MnBi2Te4 (R-3m)
functional: AM05
remark: other calculations of this phase find no net moment
magnetic moment: 5.00 μB/formula unit

Cu$_{2}$ZnGeTe$_{3}$S (Cm)
functional: r2SCAN+rVV10
net magnetisation per formula unit: 0.00 Bohr magnetons